First-principles data

Q: What does DFT (PBE) give for KScTi2O6 [Amm2]?
A: The unit cell volume is 246.3 Å³ and the number of atoms in the cell is 20.

Task: estimate the DFT (PBEsol) result for tetragonal Ta₄OsBeSi₂ [I4/mcm].
Answer: volume of the unit cell 470.7 Å³, number of atoms in the cell 32 and volume per atom 14.71 Å³

Q: What does r²SCAN+rVV10 give for SrRhO6I [P312]?
A: The cell volume is 124.8 Å³ and the number of atoms in the cell is 9.

Q: What does SevenNet-l3i5 (machine-learned potential) give for SrPdGa3 [Cmcm] (remark: doubtful: it relaxed to a cell whose proportions differ from the given one's by over 8%)?
A: The volume of the unit cell is 420.5 Å³, the number of atoms in the cell is 20 and the volume per atom is 21.03 Å³.

Q: What does SevenNet-0 (machine-learned potential) give for rhombohedral B₈N₄As₃P [R3m] (remark: doubtful: it relaxed to a cell whose proportions differ from the given one's by over 8%)?
A: The unit-cell volume (hexagonal axes, Z = 3) is 440.3 Å³ and the volume per atom is 9.172 Å³.

Q: What does r2SCAN meta-GGA give for orthorhombic V₄WOs [Cmmm]?
A: The volume of the unit cell (Z = 2) is 163.7 Å³.

Task: estimate the SOGGA result for Cs2CeBr6 [P-3m1].
Answer: unit cell volume (9 atoms) 324.7 Å³

Q: What does PET-OMat-S (machine-learned potential) give for rhombohedral Sc₄AgNi₂Cd [R-3m]?
A: The conventional cell volume (hexagonal axes) is 444.5 Å³ and the number of formula units Z is 3.

Q: What does DFT-LDA give for monoclinic MoReC₂Te₂ [P2/m]?
A: The volume of the unit cell is 101.7 Å³ and the number of formula units Z is 1.

Task: estimate the r2SCAN meta-GGA result for tetragonal Ti₂Cu₂SiP [P4mm].
Answer: volume of the conventional unit cell (Z = 1) 80.28 Å³ and volume per atom 13.38 Å³

Task: estimate the r2SCAN meta-GGA result for rhombohedral Al₂PAs [R3m].
Answer: unit-cell volume (hexagonal axes) 260.2 Å³, number of formula units Z 3 and volume per atom 21.68 Å³

Q: What does r²SCAN+rVV10 give for hexagonal HgTaSe₂ [P-6m2]?
A: The unit cell volume is 100.9 Å³, the number of formula units Z is 1 and the volume per atom is 25.22 Å³.

Q: What does MACE-MPA-0 (machine-learned potential) give for tetragonal Ba₈P₄OH₂ [I4/mmm]?
A: The conventional cell volume is 907.2 Å³ and the number of atoms in the cell is 30.

Q: What does r2SCAN meta-GGA give for hexagonal Ti₅BSb₃ [P6₃/mcm]?
A: The volume of the conventional unit cell is 302.2 Å³ and the number of atoms in the cell is 18.

Task: estimate the MACE-MPA-0 (machine-learned potential) result for MnGa12 [Im-3].
Answer: conventional cell volume (Z = 2) 457.3 Å³

Task: estimate the HSE06 hybrid DFT result for tetragonal ScTiP [P4/nmm].
Answer: unit-cell volume 98.92 Å³ and number of atoms in the cell 6